Calculated properties

Compound & Space group & System & Method & Remark & Result & expt. \\
\hline
Hg₃Te₂Br₂ & I2₁3 & - & r2SCAN+rVV10 & - & G 6.0 GPa; modulus of elasticity in tension 16.5 GPa; Poisson's ratio σ 0.38; volumetric mass density 7.70 g/cm3; B 22.6 GPa; universal anisotropy index (5G_V/GR + KV/KR − 6) 2.2 & density = 7.59 g/cm³ (cubic, calculated from X-ray cell) \\
SrHfTe₃ & C2/m & - & r2SCAN+rVV10 & - & principal EFG component Vzz at the Hf site -4.89 ×10²¹ V/m²; asymmetry parameter η of the Hf EFG tensor 0.64; Hf NQCC (absolute value) 399 MHz; highest NQR transition frequency for Hf 81.7 MHz & - \\
P4/nmm NaMgAs(001)/F4̄3m ZnSe(110) heterojunction & - & - & r2SCAN+rVV10 with HSE06 band edges & - & valence band lineup (NaMgAs measured from ZnSe) 2.39 eV; conduction band lineup (NaMgAs measured from ZnSe) 1.81 eV & - \\
Cu4HfTe4 & I-42m & (101) surface, ending in half a plane of Cu over Te, from the bulk band edges & r2SCAN+rVV10 & - & E_vac − E_CBM 3.3 eV & - \\
Nb₆Mn₄AgPd & I4/mmm & - & hybrid DFT (HSE06) & - & electronic DOS in a window of about ±0.4 eV centered on the Fermi energy 0.482 states/eV per atom; largest normal-mode wavenumber at the simulation cell's Brillouin-zone center 311.9 1/cm; alloy formation enthalpy from the P4/mmm parent compounds Nb₃Mn₂Pd and Nb₃Mn₂Ag 7.640 meV atom⁻¹ & - \\
Ni5SnSb & P4/mmm & - & DFT (r2SCAN) & - & electronic DOS in a window of about ±0.2 eV centered on the Fermi energy 0.522 states/eV per atom & - \\
TlMgTeI & P3m1 & - & r2SCAN+rVV10 & - & density of states effective mass for electrons 1.3 m0; electron effective density of states (Nc) at 300 K 3.7e+19 cm⁻³; E_CB2 − E_CB1 0.73 eV; hole mass 0.59 m0; DOS effective mass m*_DOS (holes) 0.79 m0; valence-band effective DOS at 300 K 1.8e+19 cm⁻³ & - \\
ordered BeTe₀.₅Se₀.₅ & P4̄m2 & - & DFT (r2SCAN) & - & frequency of the strongest Raman-active phonon 481 1/cm; integrated intensity of the strongest Raman line as a percentage of the total 45; scattering efficiency of the most intense Raman band 260 ×10⁻⁹ per cm per sr; total Raman efficiency S_tot 570 ×10⁻⁹ per cm per sr; average electronic permittivity εel 6.28 & - \\
Ba₂V₂O₇ & P1̄ & neutral vacancy on the vanadium sublattice (v(V)), V-rich chemical potentials, position 2i, (x, y, z) = (0.21, 0.95, 0.34) & DFT (r2SCAN) & - & formation enthalpy 10.8 eV & - \\
NaTeI₄ & I4̄m2 & - & r2SCAN+rVV10 & - & unscreened plasma energy of the conduction electrons 3.98 eV; lowest unscreened intraband plasma energy over electric-field directions 0.24 eV; lowest plasmon frequency 3.34 eV; above-plasmon transparency window width 0.00 eV; solar absorptivity of the opaque material 47 % & - \\
Ag₂HgSiSe₄ & I4̄2m & holes & r2SCAN + SOC & The undoped crystal's own electrons and holes change the coefficient by 10 μV/K or more up to 10¹⁹ per cm³ at 600 K and up to 10²⁰ at 900 K, and the second set's often at heavier doping and lower temperature too. Those values, of which some even have their sign reversed, hang on the gap, and on giving electrons and holes the same relaxation time. r2SCAN usually makes a gap too narrow. HSE06 gives these bands a gap of 0.94 eV & S (600 K, doping 1e+18 cm⁻³) -85 μV/K; S (600 K, doping 1e+19 cm⁻³) 420 μV/K; S (600 K, doping 1e+20 cm⁻³) 283 μV/K; S (600 K, doping 1e+21 cm⁻³) 123 μV/K & - \\
ordered Ba₀.₇₅Ca₀.₂₅Pt₂ & R3m & - & DFT (r2SCAN) & - & imaginary part of the dielectric constant due to interband transitions at 0.5 eV 45; imaginary part of the dielectric constant due to interband transitions at 0.75 eV 22; imaginary part of the dielectric constant due to interband transitions at 1 eV 19; imaginary part of the dielectric constant due to interband transitions at 1.25 eV 19; imaginary part of the dielectric constant due to interband transitions at 1.5 eV 24; imaginary part of the dielectric constant due to interband transitions at 2 eV 29 & - \\
ScTa₄C₄ & I4/m & - & DFT (PBEsol) & - & incompressibility 250 GPa & - \\
half-Heusler NbRuSb & F-43m & - & hybrid DFT (HSE06) & - & calculated smallest valence-to-conduction band separation at the same k-point 2.33 eV & - \\
Ni₂PtZn & P4/mmm & - & DFT (r2SCAN) & - & unscreened plasma energy of the conduction electrons 5.82 eV; lowest unscreened intraband plasma energy over electric-field directions 5.41 eV; −Re(ε)/Im(ε) at a wavelength of 633 nm 0.41; solar absorptivity of the opaque material 33 %; luminous transmittance T_lum for a 10 nm thin film 20 %; width of the hyperbolic region 0.00 eV & - \\
Al₂(SeO₃)₃ & P6₃/m & - & DFT (r2SCAN) & - & B/G 1.61; vl 4.50 km s⁻¹; transverse speed of sound 2.62 km s⁻¹; Debye velocity 2.91 km s⁻¹; Debye temperature TD 366 K; minimum lattice thermal conductivity κ_min 0.97 W/(m·K) & - \\